Computed values

| compound | space group | theory | remark | net magnetisation per formula unit [μ_B] |
|---|---|---|---|---|
| trigonal PbBi4Te7 | P-3m1 | optB86b-vdW | - | 0.00 |
| trigonal Ir2In3 | P-3m1 | r²SCAN | - | 0.00 |
| MoPt2Se4Te2 | C2/m | PBEsol | another spin order may be lower | 2.25 |
| monoclinic Pt6Si5 | P21/m | r²SCAN | - | 0.00 |
| monoclinic Ba4Si4O11 | P21 | r²SCAN | - | 0.00 |
| monoclinic K2Tl10U3O15 | C2/m | r²SCAN | - | 0.00 |
| CrGaAl2 | I4/mmm | PBEsol+SOC | - | 0.00 |
| monoclinic BaIn2GeTe6 | C2/m | r2SCAN+rVV10 | - | 0.00 |
| monoclinic Mn2HfN3 | C2/m | r²SCAN | - | 0.00 |
| rhombohedral Mn2Pd4InBi | R-3m | PBEsol | another spin order may be lower | 8.61 |
| tetragonal MnCo4 | I4/m | PBEsol | doubtful; another spin order may be lower | 2.72 |
| rhombohedral SrIrZn2 | R-3m | r²SCAN | - | 0.00 |
| hexagonal Fe3As | P63/mmc | optB86b-vdW | - | 5.83 |
| trigonal Zn36SiSe35 | P31m | r²SCAN | - | 0.00 |
| popovite (Cu5O2(AsO4)2) | - | HSE06 | - | 0.00 |
| monoclinic CaLa2GeO6 | P21/c | r²SCAN | - | 0.00 |
| tetragonal Mg6CdZnO8 | P4/mmm | r²SCAN | - | 0.00 |
| MnNBr | P-6m2 | r²SCAN | not the ground state | 3.99 |
| Li6Rh4Pt8Ge3Si3 | C2/m | r²SCAN | - | 0.00 |
| monoclinic As2TeSeS | Cc | r2SCAN+rVV10 | - | 0.00 |
| orthorhombic Mg2CrO4 | Pbcm | r²SCAN | - | 0.00 |
| Ba3(BO3)Br3 | P-1 | r2SCAN+rVV10 | - | 0.00 |
| trigonal FeCu3C6N6 | P-31m | r²SCAN | another spin order may be lower | 1.00 |
| tetragonal Fe4Rh3Pd | P4/nmm | r²SCAN | - | 16.6 |
| MnBr2 | C2/m | vdW-DF-C09 | - | 0.00 |
| BeCo2N2 | Pm | r²SCAN | - | 0.00 |
| monoclinic TiGeSi | C2/c | r²SCAN | - | 0.00 |
| La2Rh4CoNiB2 | I4/mmm | rev-vdW-DF2 | - | 0.48 |
| SmHfZr4GeNbO16 | P1 | r²SCAN | 4f moments left out | 0.00 |
| monoclinic Na2Si2O5 | P2/c | r2SCAN+rVV10 | - | 0.00 |
| rhombohedral Lu6IrO12 | R-3 | mBEEF | other calculations of this phase find no net moment | 3.00 |
| Bi2MnTe4 | R-3m | vdW-DF-cx | in its own antiferromagnetic order | 0.00 |